Calculated properties

r²SCAN gives melt-quenched amorphous Ti0.49B0.31Ta0.2 (remark: a learned potential made the glass; not converged) an absolute thermoelectric power at room temperature of 0.3 uV/K.
r²SCAN predicts that amorphous W60Ir40 (remark: a learned potential made the glass; not converged) has an absolute thermoelectric power at room temperature of 3.4 uV/K.